[PET-OMat-S (machine-learned potential)] VNi2Al (P4/mmm): unit-cell volume = 47.84 Å³, number of atoms in the cell = 4